## Cu2Au [Cmcm]
HSE06 results
theoretical bandgap: 0.00 eV

## PtB [P-1]
r2SCAN results
ε2^inter(0.5 eV): 2.0
ε2^inter(0.75 eV): 2.6
ε2^inter(1 eV): 3.0
ε2^inter(1.25 eV): 4.3
ε2^inter(1.5 eV): 5.6
ε2^inter(2 eV): 17

## VCrMnIr [F-43m]
r2SCAN results
ε2^inter(3 eV): 26
ε2^inter(5 eV): 12

## Hf3AlO [Cmcm]
r2SCAN results
theoretical bandgap: 0.00 eV

## MgCd7Te8 [F-43m], (210) surface, ending in half a plane of Te over 4 Cd and, on the other side, ending in half a plane of Te over MgCd3
r²SCAN+rVV10 results
avg. surface energy γs: 0.58 J/m2
offset of occupied surface levels above the VB edge: 0.91 eV
mean direction-averaged surface stress (tensile positive): 0.2 N/m

## orthorhombic BeSiN2 [Pna2_1], neutral N vacancy
r2SCAN results
vacancy formation energy of the most electronegative element: 6.34 eV
change in total cell magnetization due to one vacancy: 1 μB

## SiO2 [C222]
r2SCAN results
maximum longitudinal piezoelectric stress coefficient: 0.01 C m⁻²
maximum d33 over all directions: 0.1 pC/N
maximum shear piezoelectric coefficient d: 0.5 pC/N
hydrostatic d coefficient magnitude: 0.0 pC/N
highest longitudinal piezoelectric coefficient g: 5.0 mV m/N
(k_t²)_max: 0.0 %

## Pt6GaAl [P4/mmm]
r2SCAN results
L*: 83
CIELAB a* (+ red, − green): 0.00
b* (CIELAB color): -4
CIELAB chroma C*: 4

## GaCr2O6 [P4_2/mnm]
r²SCAN+U results
volume: 9.6 Å3/atom

## K3IrO5 [C2/m]
r2SCAN results
net magnetic moment μ: 0.00 Bohr magnetons per atom

## Rh2O3(II)-type Ga2O3, S replacing O, 8d (0.15, 0.39, 0.4), at the defect's most favourable chemical potentials
r²SCAN with HSE06 band edges results
remark: further charges may be stable
formation energy (EF = Eg/2): 2.66 eV

## ZrOTe [P4/nmm]
r²SCAN+rVV10 results
Zr phonon band center: 186 cm-1
O phonon band center: 443 cm-1
Te phonon band center: 106 cm-1

## SrNb3S6 [P63/mcm]
r2SCAN results
modulus of rigidity: 39.1 GPa
modulus of elasticity: 97.9 GPa
transverse contraction ratio: 0.25
density: 4.16 g/cm^3
bulk modulus −V(∂P/∂V): 64.0 GPa
universal anisotropy index A^U: 0.97

## Ba3Hf2S7 [I4/mmm]
r²SCAN with spin–orbit coupling results
Eg (r2SCAN+SOC): 1.02 eV

## RbEuZrF7 [Cmcm]
r2SCAN results
electron effective mass me* along the c direction: 7.9 m_0
electron effective mass along the b axis: 22 m_0
effective electron mass in the a direction: 37 m_0

## K2YNpO6 [Fm-3m]
r2SCAN results
electric field gradient Vzz at K: 0.00 ×10²¹ V/m²
electric field gradient Vzz at Y: 0.00 ×10²¹ V/m²
electric field gradient Vzz at Np: 0.00 ×10²¹ V/m²
electric field gradient Vzz at O: 3.05 ×10²¹ V/m²
electric field gradient asymmetry η at the oxygen nucleus: 0.00
abs(CQ) for O: 1.89 MHz

## Y4AsTe2S [P2/m]
r²SCAN+rVV10 results
Re εr at 633 nm wavelength: 0.93
dielectric loss factor ε″ at 633 nm wavelength: 7.5

## BaMnSiSe4 [P2_1/m]
r²SCAN+rVV10 results
rms displacement of Si along the a axis at 298 K: 0.103 Å
root mean square displacement (RMSD) of Si along the crystallographic b axis at 298 K: 0.107 Å
√⟨u_c²⟩ of Si at 298 K: 0.100 Å
rms displacement of Se along the a axis at 298 K: 0.119 Å
root mean square displacement (RMSD) of Se along the crystallographic b axis at 298 K: 0.148 Å
√⟨u_c²⟩ of Se at 298 K: 0.114 Å

## Sr2Ir2Si2B [C2/m]
r2SCAN results
total DOS at the Fermi energy calculated with SOC: 0.30 per eV per atom

## C10H9NO4 [P-1]
r²SCAN+rVV10 results
elastic stiffness C45: 2.9 GPa
elastic stiffness C46: -7.8 GPa
elastic stiffness C56: -2.7 GPa

## EuCuW2O8 [P-1]
r²SCAN+U results
shortest W–O distance: 1.75 Å
shortest Cu–O distance: 1.88 Å
shortest Eu–O distance: 2.38 Å

## HgCdSe2 [P-4m2]
r²SCAN+rVV10 results
F_vib(50 K): 18 meV/atom
F_vib(100 K): 9 meV/atom
F_vib(200 K): -23 meV/atom
F_vib(298 K): -66 meV/atom
F_vib(600 K): -244 meV/atom
F_vib(1000 K): -539 meV/atom

## HgTe [F-43m], holes
r²SCAN with spin–orbit coupling results
remark: The undoped crystal's own electrons and holes change the coefficient by 10 μV/K or more up to 10¹⁹ per cm³ at 300 K, up to 10¹⁹ at 600 K and up to 10²⁰ at 900 K, and the second set's often at heavier doping and lower temperature too. Those values, of which some even have their sign reversed, hang on the gap, and on giving electrons and holes the same relaxation time. r2SCAN can close a real gap. HSE06 gives these bands no gap
Seebeck coefficient at 900 K and a carrier concentration of 1e+18 cm⁻³: -34 μV/K
Seebeck coefficient at 900 K and a carrier concentration of 1e+19 cm⁻³: 6 μV/K
Seebeck coefficient at 900 K and a carrier concentration of 1e+20 cm⁻³: 158 μV/K
Seebeck coefficient at 900 K and a carrier concentration of 1e+21 cm⁻³: 81 μV/K

## Au(100) [Fm-3m]/Bi2In4S9(100) [P2_1/m] interface
r²SCAN+rVV10 results
minimum distance across the interface d_min: 2.39 Å
interface dipole: -0.45 eV

## BaRh2P2 [C2/c]
r2SCAN results
modulus of rigidity: 42.5 GPa
modulus of elasticity: 114 GPa
transverse contraction ratio: 0.34
density: 6.76 g/cm^3
bulk modulus −V(∂P/∂V): 118 GPa
universal anisotropy index A^U: 0.58

## Cu2ZnSi [R-3m]
r2SCAN results
remark: metallic, and in good metals electrons carry most of the heat
Pugh ratio (K/G): 3.22
longitudinal wave speed cL: 5.05 km s⁻¹
transverse sound velocity: 2.37 km s⁻¹
average sound velocity: 2.67 km s⁻¹
Debye temperature: 343 K
amorphous limit of the lattice thermal conductivity: 1.0 W/(m K)

## La4Sc [I4/m]
HSE06 results
remark: doubtful: it includes the strain energy of another functional's geometry
enthalpy of formation: 0.05 eV atom⁻¹

## ScGe3 [Cmcm]
r2SCAN results
ħω_p,a: 6.0 eV
Drude plasma frequency along b: 3.5 eV
c-axis plasma frequency: 6.2 eV

## Y5Ga2Sn [I4/mcm]
r2SCAN results
volume: 26.7 Å3/atom

## Rb2ZrW3O12 [C2]
r2SCAN results
energy spacing of the two uppermost valence bands: 0.00 eV

## Ba2MnGaS5 [Cmc2_1]
r²SCAN+rVV10 shifted to the HSE06 gap results
zero-frequency electronic refractive index: 2.53
ion-clamped dielectric constant: 6.39
refractive index at 589 nm: 2.64
Δn (long-wavelength limit): 0.191
Δn(589 nm): 0.094
lowest photon energy with direct absorption coefficient α_dir ≥ 1 μm⁻¹: 0.81 eV

## Ti5AgSb3 [P6_3/mcm]
r2SCAN results
enthalpy of formation: -0.47 eV atom⁻¹